Computed values

Compound & Symmetry & Functional & Remark & Result \\
\hline
WNb & Cmmm & DFT (PBEsol) & - & unit cell volume 65.72 Å³; number of atoms in the cell 4 \\
NiZn2Si & I-4m2 & DFT (r2SCAN) & - & volume of the unit cell (8 atoms) 100.3 Å³ \\
Rb2LaReN4 & I-4 & DFT (PBEsol) & - & conventional cell volume 338.0 Å³; number of atoms in the cell 16 \\
ScCu$_{3}$Al$_{2}$ & P-3m1, trigonal & DFT (r2SCAN) & - & unit cell volume 86.46 Å³; number of atoms in the cell 6 \\
Mg$_{2}$HgZn$_{2}$Se$_{5}$ & I-4m2, tetragonal & DFT (r2SCAN) & - & conventional cell volume 508.2 Å³; number of formula units Z 2 \\
dialuminum trisulfide & I4$_{1}$md, tetragonal & DFT (PBEsol) & - & volume of the unit cell (Z = 4) 471.1 Å³; volume per atom 23.55 Å³ \\
Ag$_{3}$TeF$_{8}$ & C222, orthorhombic & DFT (LDA) & doubtful: it relaxed to a cell whose proportions differ from the given one's by over 8% & conventional cell volume 391.5 Å³; number of formula units Z 2 \\
CuSe3Br & Pmna & DFT (PBEsol) & - & unit-cell volume (Z = 4) 493.0 Å³ \\
MoTeSe & P63mc & r²SCAN+rVV10 & - & cell volume V (6 atoms) 137.8 Å³ \\
LiCuNbBr$_{7}$ & P1, triclinic & r²SCAN+rVV10 & - & unit cell volume (Z = 1) 267.1 Å³ \\
lithium aluminum diselenide & Pna2$_{1}$, orthorhombic & DFT (r2SCAN) & - & unit cell volume 372.5 Å³; number of formula units Z 4 \\
Pb$_{3}$O$_{2}$(TeO$_{3}$) & Cmc2$_{1}$, orthorhombic & DFT (PBE) & - & volume of the conventional unit cell 766.4 Å³; number of formula units Z 4 \\
Hf4PdPt3Ge4 & P-43m & DFT (PBEsol) & - & unit-cell volume 226.9 Å³; number of formula units Z 1 \\
defect chalcopyrite CdGa2Te4 & I-4 & DFT (PBE) & - & unit cell volume 471.3 Å³; number of atoms in the cell 14 \\
TiSnGe4O12 & C2 & SevenNet-l3i5 (machine-learned potential) & - & unit cell volume (36 atoms) 492.2 Å³ \\
In3PAs2 & Pmm2 & DFT (r2SCAN) & - & volume of the unit cell 330.5 Å³; number of atoms in the cell 12 \\
Zr$_{4}$N$_{3}$ & R3m, rhombohedral & DFT (PBEsol) & - & unit cell volume (hexagonal axes) 283.9 Å³; number of formula units Z 3; volume per atom 13.52 Å³ \\
Sc$_{2}$Fe$_{3}$Au & R-3m, rhombohedral & DFT (r2SCAN) & - & volume of the unit cell (hexagonal axes, 18 atoms) 285.3 Å³ \\
Ca$_{3}$PdGa$_{3}$Ge$_{2}$ & P-62m, hexagonal & DFT (r2SCAN) & - & unit-cell volume (Z = 1) 182.9 Å³ \\
cubic Laves phase SrIr$_{2}$ & - & PW91 & - & unit cell volume 467.1 Å³; number of atoms in the cell 24 \\
Ba2ScZrO6 & Fm-3m & TM & - & cell volume (40 atoms) 592.4 Å³; volume per atom 14.81 Å³ \\
MoNbCrN$_{3}$ & Imm2, orthorhombic & DFT (PBEsol) & - & unit cell volume 116.1 Å³; number of atoms in the cell 12 \\
zinc-blende GaP & F-43m & DFT (r2SCAN) & - & cell volume V 162.0 Å³; number of formula units Z 4 \\
LaCeSe$_{2}$F$_{2}$ & P4mm, tetragonal & DFT (r2SCAN) & - & unit cell volume 122.2 Å³; number of formula units Z 1 \\
Bi2I4O13 & P212121 & revPBE & - & volume of the conventional unit cell 1415 Å³; number of atoms in the cell 76; volume per atom 18.62 Å³ \\
Zr$_{4}$CoNi$_{3}$Si$_{4}$ & Pm, monoclinic & DFT (PBEsol) & - & conventional cell volume 174.7 Å³; number of formula units Z 1; volume per atom 14.56 Å³ \\
SrCaYCu2Si2S & R3m & DFT (r2SCAN) & - & volume of the conventional unit cell (hexagonal axes, Z = 3) 510.2 Å³ \\
CsScO$_{2}$ & P6$_{3}$/mmc, hexagonal & DFT (LDA) & - & cell volume (Z = 2) 122.3 Å³ \\
ZrOTe & P4/nmm & MN15 & - & volume of the unit cell (6 atoms) 118.9 Å³; volume per atom 19.81 Å³ \\
elemental nitrogen & C2/c, monoclinic & HSE06+D3 & - & unit cell volume 169.0 Å³; number of atoms in the cell 8 \\
RbHf2Sb3O12 & R-3c & DFT (r2SCAN) & - & unit-cell volume (hexagonal axes) 1992 Å³; number of atoms in the cell 108 \\
InAl$_{2}$P$_{3}$ & P3m1, trigonal & PET-MAD-S 1.6 (machine-learned potential) & - & unit-cell volume (6 atoms) 133.1 Å³ \\